DFT results

compound, symmetry, case, method, remark, result
triclinic Ba3Nb2O2(PO4)4, "P-1, triclinic", Ba_i center, r²SCAN with HSE06 band edges, further charges may be stable, (2+/+) CTL above the VBM 3.74 eV
tungstenite (WS2), "P6_3/mmc, hexagonal", Ti_W center, r²SCAN+rVV10 with HSE06 band edges, -, (0/-) CTL above the VBM 0.34 eV; (0/-) CTL below the CBM 1.23 eV; (-/2-) CTL above the VBM 0.85 eV; (-/2-) CTL below the CBM 0.73 eV